First-principles data

In0.5Ga0.5As0.1875P0.8125/In0.75Al0.1875Ga0.0625P on GaAs(001) was studied in HSE06+SOC, where its conduction-band edge of the second layer above that of the first layer equals 0.050 eV, its valence-band edge of the first layer above that of the second layer equals 0.146 eV, its calculated band gap E_g of the first layer equals 1.694 eV and its calculated band gap E_g of the second layer equals 1.890 eV.